Calculated properties

baddeleyite-type hafnium oxide, defect pair of In substituting for Hf and Ca substituting for Hf | HSE06 (remark: the host may rearrange around Ca_Hf–In_Hf(-1)) | metastable (-1/-2) level relative to the valence band maximum: 2.12 eV | metastable (-1/-2) level's depth below the conduction band minimum: 3.57 eV
IGZO (InGaZnO₄) [P2/m], defect pair of H in an interstitial position and N substituting for O, long-range-ordered alloy | HSE06 | metastable (+4/+3) level relative to the valence band maximum: 0.59 eV | metastable (+4/+3) level's depth below the conduction band minimum: 2.39 eV | metastable (+3/+2) level relative to the valence band maximum: 0.91 eV | metastable (+3/+2) level's depth below the conduction band minimum: 2.08 eV | metastable (+2/+1) level relative to the valence band maximum: 0.40 eV | metastable (+2/+1) level's depth below the conduction band minimum: 2.58 eV